DFT results

At the r²SCAN level, Hf3Fe8Al (R3m) shows a unit cell volume (hexagonal axes) of 502.9 Å³ and a number of atoms in the cell of 36.

According to r2SCAN+rVV10, C11H10N2O4 (P-1) has a unit cell volume of 516.2 Å³ and a number of formula units Z of 2.